| Formula | Symmetry | Case | Method | Remark | net magnetization [μB/atom] |
|---|---|---|---|---|---|
| Cu1 Li1 S1 | P-42m | - | r²SCAN | - | 0.0 |
| C2 Fe3(110) surface | I4/mmm | 8.0 Å thick film | GGA-PBE | - | 0.7 |
| Ag1 Ba1 Ge1 | R32 | - | r²SCAN | - | 0.0 |
| B1 O2 Ta2 | P-3m1 | - | r2SCAN+rVV10 | - | 0.0 |
| Li1 Pt2 Tb1 | Fm-3m | - | GGA-PBEsol | 4f moments left out | 0.0 |
| As1 Cr1 Ti1 | Pnma | - | r²SCAN | - | 0.0 |
| Zn2SeS | Cmmm | - | HSE | - | 0.0 |
| Ag3 I1 Te1 | Pmm2 | - | GGA-PBE | - | 0.0 |
| Ru2TiSb | I4/mmm | - | r2SCAN+rVV10 | the magnetic order is undecided | 0.2 |
| Ce2TeI2 | - | sheet, two layers, parallel, I over Ce | PBE+D3(BJ) | - | 0.5 |
| Li2 Ni3 O8 Ru1 | R-3 | - | r²SCAN | the magnetic order is undecided | 0.1 |
| Ba3SrI8 | I4/mmm | - | r²SCAN | - | 0.0 |
| In5 Mg4 | I4/mmm | - | r²SCAN | - | 0.0 |
| Ge1 Hf2 P1 | P6_3/mmc | - | r²SCAN | - | 0.0 |
| RbKNa2Br4 | R-3m | - | r2SCAN+rVV10 | - | 0.0 |
| As2 Be1 Hf3 Mo3 | P-62m | - | r²SCAN | the magnetic order is undecided | 0.0 |
| Ba2(BH4)As | R3m | - | r2SCAN+D3 | - | 0.0 |
| Al1 F4 Li1 | Cccm | - | PBE0 | - | 0.0 |
| Nb2 O6 Pb1 | P-31m | - | r2SCAN+rVV10 | - | 0.0 |
| Cs2Pt2CrS4 | Cmcm | - | GGA-PBE | - | 0.0 |
| ScFeAl5 | P4/mmm | - | r²SCAN | - | 0.0 |
| O6 Os1 Pb1 Tl2 | R-3 | - | r²SCAN | - | 0.0 |
| As1 Ba1 H1 Hg1 | P3m1 | - | HSE | - | 0.0 |
| Mn1 Ti1 V2 | F-43m | - | GGA-PBE | - | 0.0 |